Compound  Symmetry  Theory  Direct absorption edge (α = 1 μm⁻¹) [eV]  Calculated absorption onset relative to the band gap [eV]  Direct absorption edge (α = 10 μm⁻¹) [eV]  α$_{dir}$(589 nm) [per μm]  Photovoltaic efficiency limit of a 0.5 μm film from direct optical transitions [%]
FrMgI$_{3}$  P6$_{3}$/mmc  r2SCAN+rVV10 shifted to the HSE06 gap  4.67  0.64  5.61  0.00  0.0
LiZnPO4·H2O  Pca21  r2SCAN shifted to the HSE06 gap  7.13  0.71  7.73  0.00  0.0